DFT results

[EAM (force field)] orthorhombic intermetallic CuAl₃ (space group Cmmm): unit cell volume (8 atoms) = 111.7 Å³
[optB88-vdW] ZnSe (space group P63/mmc): volume of the unit cell (Z = 2) = 80.01 Å³
[r²SCAN] orthorhombic Ni₂MnSi (nickel manganese silicide) (space group Pmmn): unit cell volume = 90.64 Å³, number of atoms in the cell = 8
[GGA-PBEsol] tetragonal Gd₂CuO₄ (gadolinium copper oxide) (space group I4/mmm): unit cell volume = 175.4 Å³, number of formula units Z = 2
[MS1] rhombohedral BaMgSn₂O₆ (barium magnesium tin oxide) (space group R3): unit-cell volume (hexagonal axes) = 401.6 Å³, number of atoms in the cell = 30
[r²SCAN] GaAlSb2 (space group I-42d): cell volume V (16 atoms) = 466.4 Å³
[mBEEF] alpha-cristobalite SiO₂: unit cell volume = 177.3 Å³, number of atoms in the cell = 12
[AM05] Ba2TiPbO6 (space group P4/mmm): unit cell volume (10 atoms) = 140.8 Å³
[r²SCAN] rhombohedral NaNbO₃ (sodium niobium oxide) (space group R3c): cell volume (hexagonal axes) = 359.1 Å³, number of formula units Z = 6
[CHGNet 0.3.0 (machine-learned potential)] HfWO5 (space group I4mm): volume of the conventional unit cell (Z = 2) = 273.0 Å³
[DFT-LDA] tetragonal intermetallic RuRh₄Al₅ (space group P4/mmm): unit cell volume = 128.8 Å³, number of atoms in the cell = 10
[SOGGA11] SbRuO3 (space group R3c): unit cell volume (hexagonal axes, 30 atoms) = 336.1 Å³
[GGA-PBEsol] Ga3Al3P4Sb2 (space group P3m1): cell volume V (Z = 1) = 276.5 Å³
[r²SCAN] hexagonal Ti₂Ta₂C₂Bi (space group P6₃/mmc): unit-cell volume = 207.5 Å³, number of atoms in the cell = 14, volume per atom = 14.82 Å³
[GGA-PBEsol] monoclinic ZrTi₃Si₃Ge (space group Pm): unit cell volume = 124.2 Å³, number of formula units Z = 1
[SevenNet-l3i5 (machine-learned potential)] Ta2HfW5 (space group P-4m2): unit cell volume (8 atoms) = 136.6 Å³, volume per atom = 17.07 Å³
[r²SCAN] trigonal SrYNi₂As₂ (strontium yttrium nickel arsenide) (space group P3̄m1): volume of the unit cell (Z = 1) = 118.7 Å³, volume per atom = 19.78 Å³
[r²SCAN] triclinic Ti₁₀NbW₂MoN₁₄ (space group P1): unit cell volume (Z = 1) = 272.2 Å³
[GGA-PBEsol] perovskite KZnF₃ (space group Pm3̄m): cell volume V = 66.41 Å³, number of atoms in the cell = 5, volume per atom = 13.28 Å³
[MACE-MPA-0 (machine-learned potential)] ScBi3V2O9 (space group C2/m): conventional cell volume = 401.9 Å³, number of formula units Z = 2
[r²SCAN+U] rhombohedral Cs₂CoAl₂O₅ (cesium cobalt aluminum oxide) (space group R3̄m): volume of the conventional unit cell (hexagonal axes) = 682.2 Å³, number of formula units Z = 3
[GGA-PBE] tetragonal LaZnO₂ (lanthanum zinc oxide) (space group P4/mmm): unit cell volume = 56.62 Å³, number of atoms in the cell = 4
[GGA-PBEsol] cubic intermetallic YZrAu₂ (space group Fm3̄m): unit-cell volume = 332.5 Å³, number of atoms in the cell = 16, volume per atom = 20.78 Å³
[r²SCAN] cubic intermetallic In₇Al (space group Fm3̄m): unit cell volume (32 atoms) = 802.6 Å³
[HSE] orthorhombic PbCu₃S₂Se₂ (space group Fmm2): unit cell volume (32 atoms) = 690.6 Å³
[PET-OMat-S (machine-learned potential)] orthorhombic intermetallic Nb₃Mo₃CuAl (space group Pmm2): conventional cell volume = 129.7 Å³, number of atoms in the cell = 8
[r²SCAN+rVV10] trigonal CsAsTeO₆ (space group P312): conventional cell volume = 148.1 Å³, number of formula units Z = 1
[r²SCAN+SOC] rhombohedral Li₃VS₃Se (space group R3m): cell volume V (hexagonal axes) = 643.0 Å³, number of atoms in the cell = 24, volume per atom = 26.79 Å³
[GGA-PBEsol] triclinic GaB₄As₃PSb (space group P1): cell volume (10 atoms) = 155.0 Å³
[r²SCAN] CaCu9Ga2 (space group I41/amd): unit cell volume = 660.0 Å³, number of formula units Z = 4
[HSE] orthorhombic In₃SbO₇ (space group Cmcm): conventional cell volume (Z = 4) = 532.4 Å³
[GGA-PBEsol] MnAl (space group P4/mmm): unit cell volume (2 atoms) = 25.65 Å³, volume per atom = 12.83 Å³